With HSE06, we obtain for AgSnSb2 [Cmmm, orthorhombic] a volume of the unit cell of 208.9 Å³ and a number of atoms in the cell of 8.
Calculations on Sb2Te3 [R-3m, rhombohedral] with LDA yield a volume of the unit cell (hexagonal axes) of 470.1 Å³ and a number of formula units Z of 3.
With PET-OMAD-S (machine-learned potential), we obtain for Sr4PdPb [Pmn2_1, orthorhombic] a volume of the unit cell of 418.0 Å³ and a number of formula units Z of 2.
With OFR2, we obtain for MgCdZnTe2Se [C2, monoclinic] a volume of the unit cell of 705.2 Å³, a number of formula units Z of 4 and a volume per atom of 29.38 Å³.
With SCAN, we obtain for InAlPb2 [P4/mmm] a volume of the unit cell (4 atoms) of 106.3 Å³ and a volume per atom of 26.57 Å³.
Calculations on LuRuIn5 [P4/mmm, tetragonal] with r2SCAN yield a volume of the unit cell (Z = 1) of 156.6 Å³.
With r2SCAN, we obtain for In2B2As3Sb [Cm, monoclinic] a volume of the unit cell of 342.9 Å³ and a number of atoms in the cell of 16.
With PBEsol, we obtain for Ba2CuAgF12 [C2/m, monoclinic] a volume of the unit cell of 454.5 Å³, a number of formula units Z of 2 and a volume per atom of 14.20 Å³.
Calculations on Pr3CuN3 [P4/mmm, tetragonal] with r2SCAN+rVV10 yield a volume of the unit cell of 118.7 Å³, a number of atoms in the cell of 7 and a volume per atom of 16.96 Å³.
With r2SCAN+rVV10, we obtain for Sc2ZrAs2Se2 [C2/m] a volume of the unit cell of 320.9 Å³ and a number of atoms in the cell of 14.
With r2SCAN, we obtain for Zr2PtNi [Pmn21] a volume of the unit cell of 143.5 Å³ and a number of formula units Z of 2.
Calculations on NaZnPbSb [F-43m, cubic] with PBEsol yield a volume of the unit cell of 417.1 Å³, a number of formula units Z of 4 and a volume per atom of 26.07 Å³.